Computed values

| Crystal | Symmetry | Method | Result |
|---|---|---|---|
| Mg3AlSn4 | Pmmm | BEEF-vdW | unit cell volume (Z = 1) 192.4 Å³; volume per atom 24.05 Å³ |
| CaBeP2 | Pnma | DFT-r2SCAN | unit cell volume (Z = 4) 274.1 Å³ |
| rubidium calcium fluoride (Rb2CaF4) | I4/mmm, #139 | r²SCAN+rVV10 | unit cell volume (14 atoms) 268.9 Å³; volume per atom 19.21 Å³ |
| potassium silver barium bromide (K2AgBaBr5) | Cmc21, #36 | r²SCAN+rVV10 | cell volume 1202 Å³; number of formula units Z 4 |
| barium indium oxide (Ba2InO4) | I4/mmm, #139 | r²SCAN+rVV10 | unit cell volume 234.2 Å³; number of atoms in the cell 14 |
| InSbTeZn | R3m, #160 | DFT (LDA) | conventional cell volume (hexagonal axes) 372.9 Å³; number of atoms in the cell 12 |
| SnGe | P63mc | DFT-PBEsol | cell volume V (4 atoms) 113.8 Å³ |
| Sc5HfN4 | C2/m | DFT-PBEsol | volume of the unit cell 273.2 Å³; number of atoms in the cell 20; volume per atom 13.66 Å³ |